formula; symmetry; functional; volume per atom [A^3/atom]
ZrIr2Zn; Fm-3m; r²SCAN; 15.7